Simulation summary

r2SCAN predicts that Ta$_{2}$WMo$_{6}$ (C2/m) has a width of hyperbolic range of 0.00 eV and a mean interband ε2 from 800 to 2500 nm of 35.
r²SCANh, of the electrons alone, at long wavelengths predicts that tri-α-PbO2-type ZnTa$_{2}$O$_{6}$ has a birefringence of 0.095 and a refractive index of 2.105.
r²SCAN+rVV10 shifted to the HSE06 gap gives Sr2Se3 (C2/c) a refractive index at 589 nm (at 21° from c) of 2.35, a refractive index at 589 nm (along b) of 2.39 and a refractive index at 589 nm (at 54° from a) of 4.14.
HSE06 predicts that ordered K$_{0.8}$Na$_{0.2}$I (R$\bar{3}$m) has a calculated least direct gap of 4.91 eV, a calculated band gap with spin-orbit coupling of 4.57 eV and a calculated least direct gap with spin-orbit coupling of 4.57 eV.
r²SCAN shifted to the HSE06 gap gives Na$_{3}$P$_{4}$ (R$\bar{3}$c) a refractive index at 589 nm (across c) of 3.05 and a refractive index at 589 nm (along c) of 2.54.
r2SCAN gives chalcopyrite CuAlS$_{2}$ an isochoric specific heat at 298 K of 0.557 J/(g K).
r2SCAN predicts that Ni$_{6}$RuCu (P4/mmm) (remark: metallic, and in good metals electrons carry most of the heat) has a bulk over shear modulus of 2.31, a longitudinal sound speed of 5.89 km/s, a transverse sound speed of 3.09 km/s, a mean sound speed of 3.45 km/s, a Debye temperature of 460 K and a minimum lattice thermal conductivity of 1.3 W/(m K).
B1WC predicts that AgSbSe (Pnma) (remark: doubtful: the gap is so narrow that the bands may be crossed or inverted) has a calculated smallest direct gap of 0.139 eV.
r2SCAN gives NbMo2B4 (Immm) a magnetic moment of 0.00 μB/atom.
r2SCAN gives Ca$_{2}$AuZn$_{3}$ (Fmmm) a unscreened plasma energy of free electrons of 5.31 eV, a least unscreened plasma energy over polarisations of 5.05 eV, a lowest plasmon of 11.07 eV, a plasmonic quality −ε1/ε2 at 633 nm of 1.7, a sunlight absorbed by an opaque piece of 23 % and a daylight through a 10 nm film of 44 %.
G0W0@HSE06 predicts that MnSnF$_{6}$ (R$\bar{3}$) (start: HSE06) has a band gap by G0W0 from HSE06 of 6.80 eV, a least direct gap within one spin by G0W0 from HSE06 of 6.80 eV, a splitting of the conduction edge between the spins by G0W0 from HSE06 of 0.00 eV and a splitting of the valence edge between the spins by G0W0 from HSE06 of 0.00 eV.
r²SCAN+rVV10 gives In$_{2}$SeS$_{2}$ (P$\bar{3}$m1) an energy above hull of 35 meV/atom, a cohesive energy of 3.53 eV/atom and a density of 5.24 g/cm³.
r²SCAN+U+rVV10 predicts that K$_{3}$CrBr$_{6}$ (P2$_{1}$/c) has an other spins edge below the valence band top of 0.00 eV and an other spins edge above the conduction band bottom of 1.55 eV.
r2SCAN gives Ca$_{2}$Pt$_{7}$AlSi$_{3}$ (I$\bar{4}$m2) an electrons per atom (filled shells, Pt 5d) of 9.1, a band centre from the Fermi level (filled shells, Pt 5d) of -3.88 eV, an electrons per atom (filled shells, Al 3p) of 2.2, a band centre from the Fermi level (filled shells, Al 3p) of -4.79 eV, an electrons per atom (filled shells, Si 3p) of 3.0 and a band centre from the Fermi level (filled shells, Si 3p) of -4.08 eV.
PET-OMat-S (machine-learned potential) predicts that Ca$_{2}$Ni$_{3}$P$_{4}$ (P$\bar{4}$m2) has a formation energy of -0.84 eV/atom.
r²SCAN+rVV10 predicts that the GaN(10$\bar{1}$0) (wurtzite type)/Tl(0001) interface (remark: this method failed its lab check) has a work of separation of 0.99 J/m², a work of adhesion (at most twice the metal's surface energy) of 0.94 J/m² and a contact angle of 0 degrees.
HSE06 predicts that Tl$_{3}$SmHo$_{2}$S$_{6}$ (C2/m) (remark: 4f levels left out) has a calculated band gap of 2.10 eV.
r²SCAN+rVV10 predicts that trigonal ZrTe$_{2}$(0001) deposited on NaCl-type LiI(110) (remark: this method failed a lab check: work of separation) has a work of separation of 0.187 J/m².
r²SCAN+rVV10, harmonic predicts that NbS$_{5}$ (Cmcm) has a lowest optical phonon at Γ (negative if imaginary) by r2SCAN of -372 cm⁻¹, a highest phonon at Γ without the LO shift by r2SCAN of 558 cm⁻¹, a lowest phonon among the waves that double the cell (negative if imaginary) by r2SCAN of -371 cm⁻¹, a most imaginary phonon (negative, or 0 if there is none) by r2SCAN of -372 cm⁻¹ and a top of the phonon spectrum by r2SCAN of 559 cm⁻¹.
r²SCAN+rVV10 predicts that Pt2IrO6 (C2/m) (at 300 K) has a median speed (heat carriers along the best direction) of 3.7 km/s and a median lifetime (heat carriers along the best direction) of 38 ps.
r2SCAN predicts that Na$_{5}$ErMo$_{4}$O$_{16}$ (I4$_{1}$/a) has an elastic constant (C11) of 96.3 GPa, an elastic constant (C12) of 35.6 GPa, an elastic constant (C13) of 41.6 GPa, an elastic constant (C33) of 86.2 GPa, an elastic constant (C44) of 24.8 GPa and an elastic constant (C66) of 22.8 GPa.
r²SCAN+rVV10 predicts that RbSc$_{5}$Se$_{8}$ (C2/m) has an electron density of states mass of 2.3 m_e, an effective density of conduction states at 300 K of 8.8e+19 per cm³, a distance to the next conduction band of 0.24 eV, a hole mass of 0.59 m_e, a hole density of states mass of 0.95 m_e and an effective density of valence states at 300 K of 2.3e+19 per cm³.
r2SCAN predicts that NaAuSe$_{2}$ (P2$_{1}$/c) has a formation energy of -0.61 eV/atom.
r2SCAN gives La$_{3}$Ru$_{2}$Sn$_{3}$ (C2/m) a mean Bader charge (La) of 1.31 e, a mean Bader charge (Ru) of -1.04 e and a mean Bader charge (Sn) of -0.62 e.